Computed values

At the PBEsol level, EuAuP in I-4m2 shows a unit-cell volume of 255.4 Å³ and a number of formula units Z of 4.